Computed values

At the PBEsol level, trigonal Hg5MgSe4Te2 (P31m) shows a formation energy of -0.33 eV per atom.
According to r²SCAN+rVV10, orthorhombic Bi2CuSbSe5 (Cmc2_1) has a formation energy of -0.31 eV per atom.
According to r2SCAN, hexagonal gallium monoxide (P6_3/mmc) has a formation energy of -1.61 eV per atom.
At the r2SCAN level, tetragonal B2CrMg2Rh5 (P4/mbm) shows a formation energy of -0.51 eV per atom.
At the r²SCAN+D3(BJ) level, tetragonal CCu3S4 (I-42m) shows a formation energy of -0.11 eV per atom.
At the r²SCAN+U level, monoclinic Cu6Hf7O20S6Sr9 (P2/m) shows a formation energy of -2.86 eV per atom.
At the vdW-DF3-opt2 level, Au8Zn2Sn (C2/m) (remark: doubtful: it includes the strain energy of another functional's geometry) shows a formation energy of -0.11 eV per atom.
At the r2SCAN level, In2SbSe (P4/mmm) shows a formation energy of -0.36 eV per atom.
According to r²SCAN+rVV10, MgHgUI6 (P312) has a formation energy of -0.92 eV per atom.
According to r²SCAN+rVV10, cubic Ga2IrRu (Fm-3m) (remark: doubtful: it includes the strain energy of another functional's geometry) has a formation energy of -0.49 eV per atom.
At the PET-MAD-S 1.6 (machine-learned potential) level, orthorhombic Ag9Au (Pmmm) shows a formation energy of -0.02 eV per atom.
According to r2SCAN, orthorhombic Ge2Ni2Y3 (Immm) has a formation energy of -0.76 eV per atom.
At the PET-OMat-S (machine-learned potential) level, rhombohedral Be4Se5Zn (R3m) shows a formation energy of -0.76 eV per atom.
According to r2SCAN, L21 Fe2GeTi has a formation energy of -0.29 eV per atom.
According to PBEsol, tetragonal Cd5CrNi2O8 (P4/mmm) has a formation energy of -0.89 eV per atom.
According to r²SCAN+U, A-site-ordered BaMn2O6Pr has a formation energy of -2.74 eV per atom.
At the r2SCAN level, monoclinic Ag3Sc2Se6Sn (C2/m) shows a formation energy of -0.92 eV per atom.
At the revTPSS level, Mg4AlGa3S10 (Cm) (remark: doubtful: it includes the strain energy of another functional's geometry) shows a formation energy of -1.13 eV per atom.
At the r²SCAN+rVV10 level, tetragonal Al4CdSSb4 (I-4) shows a formation energy of -0.30 eV per atom.
According to r²SCAN+rVV10, triclinic C12H18FeO6Sn (P-1) has a formation energy of -0.41 eV per atom.
According to r2SCAN, cubic IrMoTaTi (F-43m) has a formation energy of -0.65 eV per atom.
According to r2SCAN, monoclinic BrCa4IP2 (P2/m) has a formation energy of -1.77 eV per atom.
According to rSCAN, tetragonal FeNiPtTi (P4mm) (remark: doubtful: it includes the strain energy of another functional's geometry) has a formation energy of -0.44 eV per atom.
According to r2SCAN, orthorhombic B4Ir5Sc2 (Fmmm) has a formation energy of -0.73 eV per atom.
At the r2SCAN level, orthorhombic Mn3Sn2 (Pnma) shows a formation energy of -0.06 eV per atom.
According to r2SCAN, monoclinic I6InK3Tl2 (Cm) has a formation energy of -1.28 eV per atom.
At the SevenNet-0 (machine-learned potential) level, rhombohedral AlO6ScZn3 (R3m) shows a formation energy of -2.29 eV per atom.
At the PET-OMat-S (machine-learned potential) level, B19 IrW shows a formation energy of -0.30 eV per atom.
According to r2SCAN, orthorhombic NiScSi (Pnma) has a formation energy of -0.91 eV per atom.
At the r²SCAN+U level, Sr3Mn2RuO9 (P-3m1) shows a formation energy of -2.42 eV per atom.
According to r²SCAN+rVV10, monoclinic Cu2HgS4Si (Pc) has a formation energy of -0.54 eV per atom.
At the HSE06 level, trigonal Al3InN2P2 (P3m1) (remark: doubtful: it includes the strain energy of another functional's geometry) shows a formation energy of -0.50 eV per atom.